Simulation summary

crystal	symmetry	case	functional	remark	result
CaAg2Ge2	I4/mmm	-	r²SCAN	-	heat of formation -0.3 eV atom⁻¹
Ba2 Sc1 Se5 Zn1	Cmc21	-	r²SCAN+rVV10	-	bulk modulus B 42 GPa
Bi1 Hf2 Pt9	P4/mmm	-	r²SCAN	-	absolute value of eQV_zz/h at the bismuth nucleus 206 MHz; highest nuclear quadrupole resonance frequency of bismuth 34.4 MHz
Ba1 Fe2 Si2(1 0 1)	I4/mmm	3.8 Å thick layer	HISS	doubtful	degree of spin polarisation around EF 52.50 %